Calculated properties

formula, symmetry, case, experimental value, method, r²SCAN-calculated harmonic lattice heat capacity Cv at 298 K [J/(mol K)]
Cs2TeI6, Fm-3m, -, -, "r²SCAN+rVV10, harmonic, at constant volume", 222.3
Ca2ScAsO6, R-3, -, -, "r²SCAN, harmonic, at constant volume", 190
orthorhombic magnesium germanide Mg2Ge, #62, element: Ge, Mg2Ge (Fm-3m): heat capacity 69.62 J/(mol K) (300 K), "r²SCAN, harmonic, at constant volume", 69.9
rhombohedral AgHg3SbO6, #167, -, -, "r²SCAN, harmonic, at constant volume", 224
3R-CuAlO2, -, -, -, "r²SCAN, harmonic, at constant volume", 70.0
tetragonal K2Sr(OH)2Se·6H2O, #99, -, -, "r²SCAN+rVV10, harmonic, at constant volume", 348
tetragonal zirconium arsenide ZrAs2, #129, -, -, "r²SCAN, harmonic, at constant volume", 70.8
ThAu2Al2, I4/mmm, element: Au, -, "r²SCAN, harmonic, at constant volume", 117.0